DFT results

SrZn₃Sb₃ (P6₃/m, hexagonal) | r2SCAN+rVV10 | V/N: 30 Å^3/atom